GFN1-xTB (tight binding) predicts that SnSi3 (Pmmn) (-1.5% biaxial strain in the (010) plane) has a softest optical mode frequency at q = 0 (negative if unstable) of 55.87 1/cm.

PBEsol predicts that RhSn2 (I4/mcm) (+1% biaxial strain in the (110) plane) has a softest optical mode frequency at q = 0 (negative if unstable) of 92.49 1/cm.

HSE06 gives InGa4PAs4 (R3m) (at 3 GPa) a softest optical mode frequency at q = 0 (negative if unstable) of 39.46 1/cm.

PBEsol predicts that HfZrN2 (I41/amd) has a softest optical mode frequency at q = 0 (negative if unstable) of 132.6 1/cm, an ab-plane electron-phonon resistivity at room temperature of 11.09 micro-ohm cm, a phonon-limited electrical resistivity ρc at room temperature of 14.52 micro-ohm cm, a dimensionless electron–phonon coupling λel-ph of 0.681 and an electron mean free path at room temperature of 6.133 nm.

PBEsol predicts that Al3BP4 (Pmm2) has a softest optical mode frequency at q = 0 (negative if unstable) of 113.6 1/cm.

PBEsol predicts that GdScO2 (R-3m) has a softest optical mode frequency at q = 0 (negative if unstable) of 129.8 1/cm.

r2SCAN gives TaVWRu (P4mm) (-3% uniaxial strain along [110]) a softest optical mode frequency at q = 0 (negative if unstable) of 112.6 1/cm.

HISS predicts that Be4ZrTi (Immm) has a softest optical mode frequency at q = 0 (negative if unstable) of 107.4 1/cm.

r2SCAN gives KLaIn2Br6 (R3) a softest optical mode frequency at q = 0 (negative if unstable) of 33.39 1/cm, an average electronic part of the relative permittivity of 3.431, a static refractive index n(0) averaged over directions of 1.852 and a Δn (ne − no) of -0.034.

PBEsol gives PbCd2S3 (Imm2) (+4.5% uniaxial strain along [001]) a softest optical mode frequency at q = 0 (negative if unstable) of 24.33 1/cm, an average electronic part of the relative permittivity of 6.603 and a static refractive index n(0) averaged over directions of 2.570.

PBEsol gives La2Ru3Mn (R-3m) a softest optical mode frequency at q = 0 (negative if unstable) of 66.87 1/cm.

PET-MAD-S 1.6+D3(BJ) (machine-learned potential) gives CsClF6 (R-3m) a softest optical mode frequency at q = 0 (negative if unstable) of 53.05 1/cm.

PBEsol gives Pt2PdGa (P4/mmm) a softest optical mode frequency at q = 0 (negative if unstable) of 69.28 1/cm, an ab-plane electron-phonon resistivity at room temperature of 4.470 micro-ohm cm, a phonon-limited electrical resistivity ρc at room temperature of 6.961 micro-ohm cm, a dimensionless electron–phonon coupling λel-ph of 0.189 and an electron mean free path at room temperature of 17.55 nm.

r2SCAN gives Cu2HgGeTe2SSe (Cm) (-2.4% uniaxial strain along [001]) a softest optical mode frequency at q = 0 (negative if unstable) of 24.87 1/cm.

PET-OMAD-S (machine-learned potential) predicts that AgAlS2 (P3m1) has a softest optical mode frequency at q = 0 (negative if unstable) of 42.87 1/cm.

PET-OMAD-S (machine-learned potential) gives Be3ZnSeTe3 (Pm) (-2% biaxial strain in the (100) plane) a softest optical mode frequency at q = 0 (negative if unstable) of 52.18 1/cm.